Simulation summary

Calculations on triclinic LaVN<sub>3</sub> in P1 with r²SCAN (remark: signs depend on the cell's orientation) yield a SHG coefficient d<sub>33</sub> of 73.8 pm/V, a SHG coefficient d<sub>31</sub> of 66.0 pm/V, a SHG coefficient d<sub>32</sub> of -57.0 pm/V, a SHG coefficient d<sub>13</sub> of 39.8 pm/V, a SHG coefficient d<sub>11</sub> of 22.9 pm/V and a SHG coefficient d<sub>16</sub> of -15.1 pm/V.

With HSE06+SOC, we obtain for free carriers (electrons) in orthorhombic La<sub>2</sub>Ru<sub>3</sub>Ge<sub>5</sub> in Ibam a Seebeck coefficient at 300 K and a carrier concentration of 1e+18 cm⁻³ of 21 μV K⁻¹, a Seebeck coefficient at 300 K and a carrier concentration of 1e+19 cm⁻³ of 20 μV K⁻¹, a Seebeck coefficient at 300 K and a carrier concentration of 1e+20 cm⁻³ of 0 μV K⁻¹ and a Seebeck coefficient at 300 K and a carrier concentration of 1e+21 cm⁻³ of -21 μV K⁻¹.

Calculations on LaPt2Al4Si in P4/nmm with r²SCAN yield an optical reflectivity R at 450 nm of 45 %, an optical reflectivity R at 550 nm of 46 %, an optical reflectivity R at 633 nm of 45 % and an optical reflectivity R at 650 nm of 46 %.

Calculations on AuBr2 in P-1 with r2SCAN+rVV10 yield an average Bader charge of Au of 0.41 e and an average Bader charge of Br of -0.21 e.